Computed values

Compound  Symmetry  System  Theory  Result
CaLi2Sn  P63/mmc, no. 194  -  DFT (PBE)  volume 25.9 Å^3/atom
C4MoRuW2  Pmm2, no. 25  -  DFT (r2SCAN)  lowest zone-center optical phonon frequency (negative if imaginary) 161.8 1/cm
TiInSnB  P-3m1  -  DFT (r2SCAN)  calculated electronic band gap 0.00 eV
stannite Cu2CdSnS4  I-42m  -  DFT (r2SCAN)  electron band mass 0.10 m₀
As2Ge5Te  C2/m, no. 12  -  r2SCAN+rVV10  volume 25.2 Å^3/atom
TlBiS2 (thallium bismuth sulfide)  Fd-3m, no. 227  -  DFT (r2SCAN)  ρ_calc 7.34 g/cc; cohesive energy 3.04 eV per atom
BGdNi4  P6/mmm, no. 191  -  DFT (r2SCAN)  shear modulus 82 GPa; Young's modulus E 212 GPa
diamond (carbon)  -  +2% (001) biaxial strain  GFN1-xTB (tight binding)  total energy per atom referenced to zero strain 16.08 meV/atom; mean biaxial stress (tension positive) 22.50 GPa